Computed values

crystal	space group	functional	remark	result
Fe2CoSi	Fm-3m, cubic	MACE-MPA-0 (machine-learned potential)	-	conventional cell volume 177.4 Å³; number of atoms in the cell 16
TlBiF6	R-3	SevenNet-l3i5 (machine-learned potential)	-	cell volume V (hexagonal axes) 458.1 Å³; number of formula units Z 3
RhO2	R-3m	rev-vdW-DF2	-	volume of the conventional unit cell (hexagonal axes) 105.0 Å³; number of formula units Z 3; volume per atom 11.67 Å³
ω-Zr	P6/mmm, hexagonal	LDA	-	cell volume V 64.88 Å³; number of atoms in the cell 3
NiBaN	P42/mmc, tetragonal	r2SCAN	-	unit-cell volume (6 atoms) 111.3 Å³
SnCu2MgTe4	Amm2, orthorhombic	PBEsol	-	cell volume 468.7 Å³; number of formula units Z 2
Mo2VS4	C2/c, monoclinic	r2SCAN	-	unit cell volume 929.0 Å³; number of formula units Z 8
FeErPrSi2	C2/m, monoclinic	PBE	-	cell volume V (Z = 4) 400.2 Å³
GdFeO3	Pnma	HSEsol	-	volume of the unit cell (Z = 4) 223.8 Å³
SnZnLi2S4	Pmn21, orthorhombic	PBE	-	volume of the conventional unit cell (16 atoms) 350.3 Å³
Ni2V2O7	C2/c	r2SCAN+rVV10	not the ground state	cell volume V 566.2 Å³; number of formula units Z 4
Co3Cu2O5	R3m, rhombohedral	r2SCAN+U	-	cell volume V (hexagonal axes, 30 atoms) 306.9 Å³
AgLa	Pm-3m, cubic	LDA	-	volume of the conventional unit cell (Z = 1) 50.98 Å³; volume per atom 25.49 Å³
Sc2SbSe	Pmma, orthorhombic	r2SCAN	-	volume of the unit cell 188.7 Å³; number of formula units Z 2; volume per atom 23.59 Å³
Ta3WC4	Pmmm	vdW-DF-cx	-	unit cell volume 86.91 Å³; number of atoms in the cell 8
Ba	Im-3m	r2SCAN	-	unit cell volume (2 atoms) 129.7 Å³
Ru	R-3m, rhombohedral	r2SCAN	-	conventional cell volume (hexagonal axes, 9 atoms) 121.8 Å³
Ruddlesden-Popper Sr2TiO4	I4/mmm	rigid-ion Morse (force field)	-	volume of the unit cell (14 atoms) 193.8 Å³
SnNa2BaS2Se2	C2, monoclinic	r2SCAN	-	cell volume V (Z = 2) 454.5 Å³
TiW3S3Se5	P3m1, trigonal	GFN1-xTB (tight binding)	-	cell volume (Z = 1) 216.2 Å³; volume per atom 18.02 Å³
Y3Se2S2	C2/m, monoclinic	MACE-MPA-0 (machine-learned potential)	-	unit cell volume 361.9 Å³; number of formula units Z 2
BiCuTe2	P63mc	r2SCAN+rVV10	-	unit cell volume 232.7 Å³; number of atoms in the cell 8
CdCuGeO4	P4122, tetragonal	r2SCANh	-	volume of the conventional unit cell (28 atoms) 318.4 Å³
HgAgRbTe2	I-4m2, tetragonal	HSEsol	-	unit cell volume 313.0 Å³; number of atoms in the cell 10
InSc2N3	Immm	LDA	-	cell volume 136.7 Å³; number of formula units Z 2; volume per atom 11.39 Å³
ordered Ta0.2Nb0.8	P-1, triclinic	r2SCAN	-	cell volume V 90.27 Å³; number of atoms in the cell 5
IrW	P4/mmm, tetragonal	r2SCAN	-	volume of the conventional unit cell 29.77 Å³; number of atoms in the cell 2; volume per atom 14.88 Å³
SnHfS4	P-4m2, tetragonal	PET-MAD-S 1.6 (machine-learned potential)	-	unit cell volume 131.0 Å³; number of formula units Z 1; volume per atom 21.83 Å³
Zn11MnLa	C2/m, monoclinic	r2SCAN	-	cell volume V 412.9 Å³; number of formula units Z 2
AlTi2Mo	Fm-3m, cubic	PW91	-	unit cell volume (16 atoms) 257.8 Å³
CaZn4SeTe4	Imm2	r2SCAN+D3(BJ)	-	unit cell volume 587.8 Å³; number of atoms in the cell 20; volume per atom 29.39 Å³
GeO2	Cc	PBE	-	conventional cell volume 405.6 Å³; number of formula units Z 8